Simulation summary

r²SCAN predicts that MgRu₄Os₂Al₂Si₇ [P-1, No. 2] has an energy above the lowest-energy combination of other phases of -9 meV atom⁻¹ and a cohesive energy per atom of 5.80 eV atom⁻¹.
r2SCAN+rVV10 gives HfZr₃TiTcSe₁₂ [P1, No. 1] an energy above the lowest-energy combination of other phases of 55 meV atom⁻¹.
r²SCAN gives ScZr₈Co₉Ni₃Sn₉ [P31m, No. 157] an energy above the lowest-energy combination of other phases of 26 meV atom⁻¹ and a N(E_F) of 0.34 per eV per atom.
r2SCAN+U predicts that Li₂ZnMo₂O₈ [R3, No. 146] has an energy above the lowest-energy combination of other phases of 43 meV atom⁻¹.
r2SCAN+rVV10 gives Na₄Sn₃GeP₄ [R3m, No. 160] an energy above the lowest-energy combination of other phases of 36 meV atom⁻¹.